Task: estimate the PET-OMAD-S (machine-learned potential) result for InLaSe2 [P21/m].
Answer: min. optical phonon freq. at Γ (imag. as negative) 45.68 cm⁻¹

Q: What does r2SCAN meta-GGA give for Ta2ZrN [P4/nmm]?
A: The min. optical phonon freq. at Γ (imag. as negative) is 76.46 cm⁻¹.